r²SCAN+U run on orthorhombic NaTiF4 (space group Pbcn) finished: constant-volume heat capacity at 50 K = 24.6 J/(mol K), constant-volume heat capacity at 100 K = 64.2 J/(mol K), constant-volume heat capacity at 200 K = 108.0 J/(mol K), constant-volume heat capacity at 298 K = 126.6 J/(mol K), constant-volume heat capacity at 600 K = 142.8 J/(mol K), constant-volume heat capacity at 1000 K = 147.0 J/(mol K)